Simulation summary

formula  symmetry  functional  remark  calculated absorption edge offset above E_g [eV]  direct absorption onset at α = 10 μm⁻¹ [eV]  α_direct at λ = 589 nm [per μm]  ideal PCE at 0.5 μm absorber thickness (direct transitions only) [%]
Cd1 Cr1 O3  P-1  r²SCAN+U shifted to the HSE06 gap  -  0.13  2.38  1.6  19.0
PdO2  Pnnm  r²SCAN shifted to the HSE06 gap  -  0.47  2.00  28  17.6
CeSe2Br2  P-1  r²SCAN+rVV10 shifted to the HSE06 gap  -  0.17  1.78  15  26.9
Ac1 Ce2 O8 U1  Pmmm  r²SCAN+U shifted to the HSE06 gap  -  0.12  2.43  0.00  12.1
Br6 Na1 Tc1 Tl1  P-31c  r²SCAN+rVV10 shifted to the HSE06 gap  -  0.25  2.40  0.25  17.1
C24H40CoN2Si2  P-1  r²SCAN+rVV10 shifted to the HSE06 gap  -  1.53  3.86  0.00  1.0
Mo1 N4 Sr2 Zn1  Pmmn  r²SCAN shifted to the HSE06 gap  -  0.18  3.84  0.00  9.4
Al2 Ca3 P4  C2/c  r²SCAN shifted to the HSE06 gap  -  0.71  2.92  0.019  8.6
C10H12N2O2  P-1  r²SCAN+rVV10 shifted to the HSE06 gap  -  0.01  3.60  0.00  1.0
C11H14N2O4  P-1  r²SCAN+rVV10 shifted to the HSE06 gap  -  0.03  2.80  0.00  5.7
Ce1 Cl6 Mn1  C2/m  r²SCAN+U+rVV10 shifted to the HSE06 gap  -  0.19  2.17  2.1  18.3
As1 Ca2 Na1 O1  P4/mmm  r²SCAN shifted to the HSE06 gap  -  0.05  2.91  4.6  27.3
Cs2 Ho1 Se4 Y1  P2/m  r²SCAN+rVV10 shifted to the HSE06 gap  4f levels left out  0.73  3.42  0.00  1.6
CrRuP  Pnma  r²SCAN shifted to the HSE06 gap  -  0.20  1.15  57  5.3
Li1 Se2 Tb1  R-3m  r²SCAN shifted to the HSE06 gap  4f levels left out  1.22  3.55  0.00  0.7
bismuth zinc titanate  P4mm  r²SCAN shifted to the HSE06 gap+SOC  -  0.72  3.27  0.00  3.1
In1 S3 Sc1 Zn1  Cmcm  r²SCAN shifted to the HSE06 gap  -  0.58  3.25  0.00  8.5
N3 Ni1 Sr1  C2/m  r²SCAN shifted to the HSE06 gap  -  0.46  2.24  1.8  18.1
As1 Ca4 Cl1 Se2  I4/mmm  r²SCAN+rVV10 shifted to the HSE06 gap  -  0.06  2.98  0.00  16.0
C18H14Cl4CuN4O10  P-1  r²SCAN+rVV10 shifted to the HSE06 gap  -  0.11  2.86  0.038  16.4
vanadium(IV) sulfide  P-6m2  r²SCAN+rVV10 shifted to the HSE06 gap  -  0.02  1.46  22  30.2
MgGaAlTe4  I-4  r²SCAN+rVV10 shifted to the HSE06 gap  -  0.56  2.93  0.00  5.4
BaMnCl6  C2/c  r²SCAN+U+rVV10 shifted to the HSE06 gap  -  0.08  2.28  5.4  22.2
Cs2PbV3F12  C2/m  r²SCAN+U shifted to the HSE06 gap  -  0.00  1.07  0.00  13.1